1. Ba₄Se₃S in R3̄m, No. 166: r2SCAN+rVV10 and r2SCAN average energy of the polar longitudinal-optic modes 24 meV
2. BaPr₂ZnO₅ in I4/mcm, No. 140: r2SCAN average energy of the polar longitudinal-optic modes 56 meV
3. TlYSe2 in R-3m: r2SCAN+rVV10 and r2SCAN average energy of the polar longitudinal-optic modes 21 meV
4. Ruddlesden–Popper Na₂La₂Ti₃O₁₀: r2SCAN average energy of the polar longitudinal-optic modes 63 meV